Calculations on Li$_{2}$InGaSe$_{2}$Te$_{2}$ [P1, #1] with r2SCAN yield a total energy with respect to the C2-ordered phase of 42.65 meV atom⁻¹.